First-principles data

Al5Sb3Te3 in Pmm2; r2SCAN+rVV10, harmonic; RMS displacement of Sb along one axis at 298 K (r2SCAN+rVV10) 0.102 Å